Simulation summary

We ran Tersoff (force field) on GeSi15 (space group Amm2) and found that its cell volume is 645.9 Å³ and its number of formula units Z is 2.

When intermetallic MgAu2Zn5 (space group Immm) is calculated with r²SCAN, the unit cell volume is 272.6 Å³ and the number of formula units Z is 2.

When Sr2HfGeO6 (space group Fm-3m) is calculated with MACE-MPA-0 (machine-learned potential), the unit cell volume is 504.4 Å³ and the number of atoms in the cell is 40.

When intermetallic AuPd2Sn (space group I-4m2) is calculated with LDA, the cell volume (Z = 2) is 129.0 Å³.

We ran PET-OMat-S (machine-learned potential) on calcium silver tin germanide (Ca2Ag4SnGe3) (space group Amm2) and found that its unit cell volume (20 atoms) is 442.2 Å³.

When AuGeAs (space group R3m) is calculated with OFR2, the unit cell volume (hexagonal axes, Z = 3) is 214.8 Å³.

When Ta2W3C2N3 (space group P3m1) is calculated with r²SCAN+SOC, the cell volume (10 atoms) is 105.5 Å³.

When Rb13Ag2P5 (space group Cmcm) is calculated with r²SCAN+rVV10, the cell volume V (80 atoms) is 2931 Å³.

When CsRbNa2SeS (space group Pmm2) is calculated with GGA-PBEsol (remark: doubtful: it relaxed to a cell whose proportions differ from the given one's by over 8%), the unit cell volume (6 atoms) is 179.7 Å³.

When Ti5InAl4 (space group P4/mmm) is calculated with r²SCAN, the unit cell volume is 166.3 Å³ and the number of formula units Z is 1.

When NbMoSi3C5 (space group Cm) is calculated with PET-MAD-S 1.6 (machine-learned potential), the volume of the unit cell is 232.1 Å³ and the number of atoms in the cell is 20.

We ran HSE on AgBiOTe (space group P4/nmm) and found that its cell volume is 168.6 Å³ and its number of atoms in the cell is 8.

When CsInSiS4 (space group P4/nbm) is calculated with r²SCAN+rVV10, the volume of the unit cell (Z = 2) is 457.7 Å³.

When intermetallic WPd2 (space group Immm) is calculated with r²SCAN, the unit cell volume is 88.98 Å³ and the number of formula units Z is 2.

When barium strontium copper oxide (Ba3SrCu2O6) (space group C2) is calculated with MACE-MPA-0 (machine-learned potential), the unit cell volume is 406.0 Å³ and the number of atoms in the cell is 24.

We ran RPBE on thorium silicide (Th3Si2) (space group P4/mbm) and found that its cell volume (10 atoms) is 260.4 Å³.